Computed values

r²SCAN predicts that Ru2B3 in P6_3/mmc, #194 has a unit cell volume (Z = 2) of 93.50 Å³ and a volume per atom of 9.350 Å³.

GGA-PBEsol gives ZnPbGeO4 in Pmc2_1, #26 a unit cell volume (Z = 2) of 184.7 Å³ and a volume per atom of 13.19 Å³.